First-principles data

Crystal	Space group	Functional	Remark	Result	measured
BaO	P-6m2	HSE06	-	computed direct band gap 3.55 eV	BaO (NaCl type, Fm-3m): smallest direct gap 3.98 eV (single crystal, 2 K, direct gap at X point)
KInS2	I-42d	HSE06	-	computed direct band gap 2.91 eV	-
AgAuBr4	P2/c	HSE06	-	computed direct band gap 1.29 eV	-
Tl4MoO5	C2	r²SCAN	-	computed direct band gap 2.36 eV	-
AlBeNaP2	P3m1	HSE06	-	computed direct band gap 3.45 eV; ρ 2.24 g/cc; energy above the convex hull of competing phases 10 meV atom⁻¹	-
MnScSb2O6	P1	HSE06	-	computed direct band gap 2.57 eV	-
BaO8P2Sn	C2/m	GGA-PBE	-	computed direct band gap 3.79 eV	optical gap 3.65 eV (UV absorption edge, UV-Vis absorption)
GdNbO6Sr2	P21/c	r²SCAN	-	computed direct band gap 3.57 eV	-
NaBeSb	P-6m2	HSEsol	-	computed direct band gap 1.91 eV; ρ 3.66 g/cc	NaBeSb (Ni2In type, P63/mmc): density 3.71 g/cm³ (directly measured density)
BaF4Ni	Cmc21	HSE06	-	computed direct band gap 6.23 eV; ρ 5.06 g/cc	-
Cl6PbRb2	Fm-3m	r²SCAN+U	-	computed direct band gap 1.58 eV	-
HLiO	P4/nmm	HSE06	-	computed direct band gap 6.04 eV	-
CKNO	Amm2	HSE06	-	computed direct band gap 5.82 eV	-
Ir2Sn2Ti2Zn	R3m	HSE06	-	computed direct band gap 1.09 eV	-
BiS6Y3	Pm	HSE06	-	computed direct band gap 2.63 eV	-
AlKO8W2	P-3m1	GGA-PBE	-	computed direct band gap 4.69 eV	-
AuBr3K	C2/m	HSE06	-	computed direct band gap 1.30 eV	-
BrO4Tm3	Cmcm	GGA-PBE	4f levels left out	computed direct band gap 4.22 eV	-
Cs2F6IrLi	Fm-3m	HSE06	-	computed direct band gap 4.41 eV	-
GeI3Rb	Pm-3m	HSE06	-	computed direct band gap 0.63 eV	-
Cs2HgOBr2	C2/m	HSE06	-	computed direct band gap 3.88 eV	-
CdBeSi2O6	C222	r²SCAN	-	computed direct band gap 4.50 eV	-
La2MgO6Re	R-3	r²SCAN	-	computed direct band gap 1.63 eV	-
AgBa2ClO2	R-3m	HSE06	-	computed direct band gap 4.06 eV	-